Calculated properties

TaIr3Pd2 (space group #164) by r²SCAN => cell volume 356.6 Å³, number of atoms in the cell 24